Crystal, Symmetry, Theory, Remark, Result
B2Al4NAs5, No. 156, PBEsol, -, unit cell volume 220.3 Å³; number of formula units Z 1
Lu2S2O6ClF, No. 6, PBEsol, -, unit cell volume 210.8 Å³; number of atoms in the cell 12
RbCeF4, No. 62, r²SCAN+U, -, unit cell volume (Z = 4) 395.3 Å³
Ti4VS8, No. 12, r2SCAN, -, unit cell volume (26 atoms) 472.7 Å³; volume per atom 18.18 Å³
BiTiO3, No. 167, r2SCAN, -, unit cell volume (hexagonal axes) 361.5 Å³; number of atoms in the cell 30; volume per atom 12.05 Å³
Sn2CGe, P3m1, SevenNet-0 (machine-learned potential), doubtful: it relaxed to a cell whose proportions differ from the given one's by over 8%, unit cell volume (Z = 1) 86.15 Å³; volume per atom 21.54 Å³
Sb2STe2, No. 160, PBE+D3(BJ), -, unit cell volume (hexagonal axes) 426.6 Å³; number of atoms in the cell 15; volume per atom 28.44 Å³
In3GaN3Sb, No. 160, HSE06, -, "unit cell volume (hexagonal axes, Z = 3) 438.1 Å³"